Q: What does r2SCAN meta-GGA give for TlLi2NaF6 [R3]?
A: The atomic volume is 11.7 Å^3/atom.

Task: estimate the r2SCAN meta-GGA result for BeZnGe2N4 [I-4].
Answer: atomic volume 10.2 Å^3/atom